HfTi$_{2}$Ni$_{2}$Pd$_{2}$As$_{4}$ [Pm] by r2SCAN + spin-orbit coupling (remark: The undoped crystal's own electrons and holes change the coefficient by 10 μV/K or more up to 10²⁰ per cm³ at 300 K, up to 10²¹ at 600 K and up to 10²¹ at 900 K, and the second set's often at heavier doping and lower temperature too. Those values, of which some even have their sign reversed, hang on the overlap, and on giving electrons and holes the same relaxation time. r2SCAN can close a real gap. HSE06 gives these bands no gap) -> undoped Seebeck coefficient (300 K) -6 μV/K, undoped Seebeck coefficient (600 K) 4 μV/K, undoped Seebeck coefficient (900 K) 7 μV/K
indium aluminum nitride (In$_{3}$Al$_{2}$N$_{5}$) [R-3m], neutral In$_{\mathrm{Al}}$ defect, 70 atoms per supercell by HSE06 -> calculated widest gap near the Fermi level 2.547 eV, calculated gap between filled and empty levels 2.547 eV; vs measured: Al0.40In0.60N (alloy, P63mc): optical gap = 2.3 eV (film, 298 K, apparent gap, high residual carrier concentration, optical transmittance)